DFT results

According to r2SCAN with independent particles and HSE06's gap, where absorption reaches 1 per μm, Ca1 Ge1 Sr1 (Pnma) (gap: HSE06, wavelength: 589, thickness: 500) has a photon energy at which absorption reaches 1 per μm of 0.91 eV.
At the r2SCAN+rVV10 with independent particles and HSE06's gap, where absorption reaches 1 per μm level, In4 Se3 (Pnnm) (gap: HSE06, wavelength: 589, thickness: 500) (remark: by direct transitions alone, 0.03 eV above the indirect gap) shows a photon energy at which absorption reaches 1 per μm of 0.63 eV.
According to r2SCAN with independent particles and HSE06's gap, where absorption reaches 1 per μm, stannite Cu2MgSnS4 (gap: HSE06, wavelength: 589, thickness: 500) has a photon energy at which absorption reaches 1 per μm of 1.61 eV.